First-principles data

crystal & space group & case & method & result \\
\hline
ordered Ta$_{0.5}$Nb$_{0.5}$Co$_3$ & Fm$\bar{3}$m, No. 225 & +1% biaxial strain parallel to (110) & r2SCAN+rVV10 & electronic density of states near the Fermi level (within about 0.2 eV) 0.716 states/eV per atom; total energy per atom referenced to zero strain 4.039 meV per atom; half-trace of the in-plane stress tensor (compression negative) 5.409 GPa \\
MnFeCaGe$_2$ & I$\bar{4}$m2, No. 119 & - & DFT (PBEsol) & electronic density of states near the Fermi level (within about 0.2 eV) 0.559 states/eV per atom; spin polarization P close to the Fermi level -31.69 %; largest local magnetic moment (spin contribution) 2.216 Bohr magnetons \\
BiYLa$_2$Te$_2$ & Imm2, No. 44 & +2.4% uniaxial deformation along [001], cell otherwise fixed & HSE12 & electronic density of states near the Fermi level (within about 0.2 eV) 0.415 states/eV per atom; total energy per atom referenced to zero strain 5.595 meV per atom; σ (uniaxial, tension positive) 2.196 GPa \\
Al$_5$W & R32, No. 155 & under biaxial strain of +2% in the (10$\bar{1}$0) plane, other dimensions fixed & OFR2 & electronic density of states near the Fermi level (within about 0.2 eV) 0.275 states/eV per atom; total energy per atom referenced to zero strain 11.93 meV per atom; half-trace of the in-plane stress tensor (compression negative) 6.416 GPa \\